ZnAl$_{2}$Te$_{4}$ in I$\bar{4}$, $\mathrm{N_{Te}}$, in the growth regime where the defect forms most readily by r2SCAN+rVV10 with HSE06 band edges (remark: further charges may be stable) => formation energy with Fermi level in mid gap 2.43 eV